{"formula": "S28Si5Y12", "sg": "No. 1", "xc": "DFT-r2SCAN", "volume of the conventional unit cell (Z = 1) [Å³]": 951.7}
{"formula": "Al3Rh", "sg": "No. 187", "xc": "MACE-MPA-0 (machine-learned potential)", "volume of the conventional unit cell (4 atoms) [Å³]": 60.03, "volume per atom [Å³]": 15.01}
{"formula": "Sr6ZnBi2", "sg": "P-62m", "xc": "MACE-MPA-0 (machine-learned potential)", "volume of the conventional unit cell (9 atoms) [Å³]": 347.1}
{"formula": "TiIr", "sg": "Cmcm", "xc": "DFT-PBEsol", "volume of the conventional unit cell (16 atoms) [Å³]": 233.4}
{"formula": "niobium subnitride", "sg": "No. 141", "xc": "DFT-r2SCAN", "volume of the conventional unit cell (12 atoms) [Å³]": 159.8}
{"formula": "In4Mg2Zr", "sg": "No. 139", "xc": "DFT-r2SCAN", "volume of the conventional unit cell [Å³]": 337.0, "number of formula units Z": 2}
{"formula": "GaMgPt", "sg": "No. 189", "xc": "SCAN+rVV10", "volume of the conventional unit cell (9 atoms) [Å³]": 145.8}
{"formula": "AlO3V", "sg": "No. 221", "xc": "DFT-PBEsol", "volume of the conventional unit cell (5 atoms) [Å³]": 46.15}
{"formula": "carbon dioxide", "sg": "No. 136", "xc": "rVV10", "remark": "doubtful: two programs disagree under rVV10", "volume of the conventional unit cell (Z = 2) [Å³]": 81.71}
{"formula": "Ca5CoLiN2Pd3", "sg": "No. 25", "xc": "DFT-r2SCAN", "volume of the conventional unit cell [Å³]": 222.6, "number of atoms in the cell": 12}
{"formula": "RbTaF6", "sg": "P42/mcm", "xc": "DFT-r2SCAN", "volume of the conventional unit cell [Å³]": 295.4, "number of atoms in the cell": 16, "volume per atom [Å³]": 18.46}
{"formula": "RaSe7Tl4", "sg": "No. 7", "xc": "r²SCAN+rVV10", "volume of the conventional unit cell (24 atoms) [Å³]": 757.4, "volume per atom [Å³]": 31.56}
{"formula": "ClLa2O", "sg": "No. 166", "xc": "HSE03+SOC", "volume of the conventional unit cell (hexagonal axes) [Å³]": 251.7, "number of formula units Z": 3, "volume per atom [Å³]": 20.98}
{"formula": "MgNb2O4", "sg": "No. 58", "xc": "r²SCAN+U", "volume of the conventional unit cell [Å³]": 157.4, "number of formula units Z": 2, "volume per atom [Å³]": 11.24}
{"formula": "CoPdCu2In", "sg": "P3m1", "xc": "mBEEF", "remark": "not the ground state", "volume of the conventional unit cell [Å³]": 76.26, "number of atoms in the cell": 5, "volume per atom [Å³]": 15.25}
{"formula": "diantimony tritelluride", "sg": "No. 166", "xc": "PET-OMAD-S+D3(BJ) (machine-learned potential)", "volume of the conventional unit cell (hexagonal axes) [Å³]": 444.2, "number of formula units Z": 3}